First-principles data

Sc4Sn2C [I4/mmm] by r²SCAN -> shear modulus 52 GPa, Young's modulus 129 GPa
Fe3O12Si4 [P-1] by r²SCAN+U+rVV10 -> shear modulus 36 GPa, Young's modulus 92 GPa
AlMoO3 [P2_1/m] by r²SCAN+U -> shear modulus 62.3 GPa, Young's modulus 160 GPa, Poisson ratio 0.29, density 4.76 g/cm³, hydrostatic bulk modulus 114 GPa, universal anisotropy index 1.2
Gd4O4(BO3)Cl [P21/c] by r²SCAN -> shear modulus 47 GPa, Young's modulus 123 GPa
Bi2FeHf2Pd [I-42d] by r²SCAN -> shear modulus 55.8 GPa, Young's modulus 146 GPa, Poisson ratio 0.31, density 12.4 g/cm³, hydrostatic bulk modulus 128 GPa, universal anisotropy index 0.07
LuPt [Pnma] by r²SCAN -> shear modulus 38 GPa, Young's modulus 102 GPa
CsO2Pt [Cmcm] by r²SCAN+rVV10 -> shear modulus 12.5 GPa, Young's modulus 33.4 GPa, Poisson ratio 0.33, density 6.28 g/cm³, hydrostatic bulk modulus 21.1 GPa, universal anisotropy index 8.8
NbTa5 [Cmmm] by r²SCAN -> shear modulus 61.2 GPa, Young's modulus 166 GPa, Poisson ratio 0.36, density 15.3 g/cm³, hydrostatic bulk modulus 198 GPa, universal anisotropy index 0.02